Computed values

Q: What does DFT-PBE give for LiPt2Sn (space group Fm-3m)?
A: The unit cell volume (16 atoms) is 256.8 Å³.

Task: estimate the DFT-r2SCAN result for tetragonal YSiB (space group I4_1md, tetragonal).
Answer: unit cell volume (12 atoms) 179.9 Å³ and volume per atom 14.99 Å³

Q: What does DFT-HSE06 give for orthorhombic RbBaPS4 (space group Pnma, orthorhombic)?
A: The unit cell volume (28 atoms) is 818.2 Å³.

Q: What does DFT-PBEsol give for cubic Li2ZnGe (space group F-43m, cubic)?
A: The unit cell volume (Z = 4) is 226.4 Å³ and the volume per atom is 14.15 Å³.

Task: estimate the DFT-r2SCAN result for hexagonal AsSeF (space group P6_3mc, hexagonal).
Answer: unit cell volume 118.4 Å³, number of formula units Z 2 and volume per atom 19.73 Å³

Q: What does DFT-PBEsol give for tetragonal TaMo7 (space group I4/mmm, tetragonal)?
A: The unit cell volume is 249.4 Å³ and the number of formula units Z is 2.

Q: What does DFT-r2SCAN give for Rb2RuI6 (space group Fm-3m)?
A: The unit cell volume (36 atoms) is 1449 Å³.

Task: estimate the DFT-r2SCAN result for FeB-type zirconium monogermanide.
Answer: unit cell volume 150.4 Å³, number of atoms in the cell 8 and volume per atom 18.79 Å³

Q: What does PET-MAD-S 1.6 (machine-learned potential) give for monoclinic Rb2NaInI4 (space group P2/m, monoclinic)?
A: The unit cell volume is 347.5 Å³ and the number of formula units Z is 1.

Q: What does DFT-r2SCAN give for Y2In3AlN6 (space group Cm)?
A: The unit cell volume is 308.4 Å³, the number of atoms in the cell is 24 and the volume per atom is 12.85 Å³.

Task: estimate the r2SCAN+rVV10 result for tetragonal SnGe3 (space group P-4m2, tetragonal).
Answer: unit cell volume 101.9 Å³ and number of atoms in the cell 4

Task: estimate the PET-MAD-S 1.6 (machine-learned potential) result for B19 MoIr (space group Pmma, orthorhombic).
Answer: unit cell volume 59.14 Å³ and number of atoms in the cell 4

Q: What does DFT-HSE06 give for rhombohedral KAcSeTe (space group R3m, rhombohedral)?
A: The unit cell volume (hexagonal axes) is 457.0 Å³, the number of formula units Z is 3 and the volume per atom is 38.08 Å³.

Task: estimate the MACE-MPA-0 (machine-learned potential) result for orthorhombic La3Y5ScGa6 (space group F222, orthorhombic).
Answer: unit cell volume 1641 Å³, number of atoms in the cell 60 and volume per atom 27.35 Å³

Task: estimate the WC result for tetragonal CoPd (space group P4/mmm, tetragonal).
Answer: unit cell volume 25.53 Å³, number of atoms in the cell 2 and volume per atom 12.77 Å³

Task: estimate the DFT-r2SCAN result for cubic FeCo3 (space group Pm-3m, cubic).
Answer: unit cell volume 44.22 Å³, number of formula units Z 1 and volume per atom 11.06 Å³

Task: estimate the DFT-PBEsol result for trigonal LaAu2ZnGe2 (space group P-3m1, trigonal).
Answer: unit cell volume (Z = 1) 116.2 Å³

Q: What does DFT-HSE06 give for orthorhombic Mg5S3SeTe (space group Imm2, orthorhombic)?
A: The unit cell volume (20 atoms) is 507.2 Å³ and the volume per atom is 25.36 Å³.

Task: estimate the r2SCAN+rVV10 result for triclinic Pb5Bi4Ge2Te13 (space group P1, triclinic).
Answer: unit cell volume (24 atoms) 821.8 Å³

Task: estimate the r2SCAN+D3(BJ) result for triclinic C14H12Cl6Si2 (space group P-1, triclinic) (remark: doubtful: the cell isn't fully relaxed).
Answer: unit cell volume (Z = 1) 446.8 Å³

Q: What does DFT-PBEsol give for LiCo2H2 (space group P-3m1)?
A: The unit cell volume is 35.80 Å³, the number of formula units Z is 1 and the volume per atom is 7.160 Å³.

Q: What does WC give for orthorhombic tridymite (silicon(IV) oxide) (space group C222_1, orthorhombic)?
A: The unit cell volume is 328.4 Å³, the number of atoms in the cell is 24 and the volume per atom is 13.68 Å³.

Task: estimate the DFT-r2SCAN result for Ba2HgF8 (space group Immm).
Answer: unit cell volume (22 atoms) 335.1 Å³

Q: What does DFT-PBE give for monoclinic In2B3N3P2 (space group Cm, monoclinic)?
A: The unit cell volume is 238.3 Å³, the number of atoms in the cell is 20 and the volume per atom is 11.91 Å³.